Computed values

Within spin-polarised G0W0 from r²SCAN, the strontium manganese hafnium oxide Sr$_{2}$MnHfO$_{6}$ (#87) is found to have a lowest empty d level relative to the conduction band minimum (G0W0 on top of r²SCAN) of 0.00 eV.